First-principles data

Crystal; Symmetry; Theory; Remark; Result
Mg2TcH7; #15; r²SCAN; -; "unit-cell volume 330.0 Å³; number of formula units Z 4"
InBPSb; R3m; GGA-PBEsol; -; "unit-cell volume (hexagonal axes) 258.5 Å³; number of formula units Z 3"
BaLaO2; #166; r²SCAN; -; unit-cell volume (hexagonal axes, 12 atoms) 227.4 Å³
Hg2Nb2O6Se; C2; r²SCAN; -; "unit-cell volume 652.1 Å³; number of formula units Z 4"
ScOs2; #194; HSE06+D3; -; "unit-cell volume 190.4 Å³; number of atoms in the cell 12"
body-centered cubic vanadium metal; -; r²SCAN, at 300 K with vibrations; -; "unit-cell volume 26.76 Å³; number of atoms in the cell 2"
C16H16O2; #14; r²SCAN+rVV10; -; "unit-cell volume 588.9 Å³; number of atoms in the cell 68"
Ca3Zr3WN8; #166; r²SCAN; -; unit-cell volume (hexagonal axes, Z = 3) 609.8 Å³
thallium gallium selenide; #115; r²SCAN+rVV10; -; "unit-cell volume 118.6 Å³; number of atoms in the cell 4; volume per atom 29.65 Å³"
InAlPAs; Pmm2; GGA-PBE; -; "unit-cell volume 99.32 Å³; number of atoms in the cell 4"
U3O8; Cmmm; GGA-PBEsol; -; "unit-cell volume 328.4 Å³; number of atoms in the cell 22; volume per atom 14.93 Å³"
Cs2Cr3ZrO12; #155; r²SCAN; -; "unit-cell volume (hexagonal axes) 948.8 Å³; number of atoms in the cell 54"
Sr2LaNbO6; #87; r²SCAN; -; unit-cell volume (20 atoms) 304.1 Å³
magnesium tetraboride; #62; r²SCAN; -; "unit-cell volume (20 atoms) 177.6 Å³; volume per atom 8.880 Å³"
In3SbAs2; #36; MACE-MPA-0+D3(BJ) (machine-learned potential); -; unit-cell volume (Z = 4) 732.8 Å³
CeFe2Al3; #191; r²SCAN; doubtful; unit-cell volume (Z = 1) 101.8 Å³
BiGaO2S; P4mm; HSE06+D3; -; unit-cell volume (Z = 1) 79.51 Å³
BiRe4S8Br2; #2; vdW-DF-cx; -; unit-cell volume (30 atoms) 656.1 Å³
LaIr2Au3; #191; r²SCAN; -; "unit-cell volume 117.3 Å³; number of formula units Z 1"
MgPdTe; #62; r²SCAN; -; "unit-cell volume 257.2 Å³; number of atoms in the cell 12"
Sn3SSeTe; P3m1; GGA-PBEsol; -; "unit-cell volume (6 atoms) 160.9 Å³; volume per atom 26.82 Å³"
Mo3Ga4; #71; GGA-PBEsol; -; "unit-cell volume (Z = 2) 207.3 Å³; volume per atom 14.81 Å³"
CdMn2SiO6; #164; GGA-PBEsol; not the ground state; "unit-cell volume 108.6 Å³; number of formula units Z 1"
garnet-type Na3Ga3Te2O12; -; r²SCAN; -; "unit-cell volume 1894 Å³; number of formula units Z 8"
LiSn2Te3; #164; r²SCAN+rVV10; -; "unit-cell volume 172.1 Å³; number of atoms in the cell 6"
Ta8Au; #139; HSE03; -; unit-cell volume (18 atoms) 323.2 Å³
RbKTe2; P63/mmc; r²SCAN+rVV10; -; "unit-cell volume 349.8 Å³; number of formula units Z 2"
La3Ac2Sb3As; #193; r²SCAN; -; unit-cell volume (18 atoms) 597.4 Å³
Al6C3N2; #166; r²SCAN; -; "unit-cell volume (hexagonal axes, Z = 3) 368.6 Å³; volume per atom 11.17 Å³"
CoRh3Al4; P4/mmm; r²SCAN; -; "unit-cell volume 102.2 Å³; number of atoms in the cell 8"
Co3Sc2F15; #25; r²SCAN+U; -; unit-cell volume (20 atoms) 305.4 Å³
RhIn2; #140; GGA-PBEsol; -; "unit-cell volume 234.4 Å³; number of atoms in the cell 12"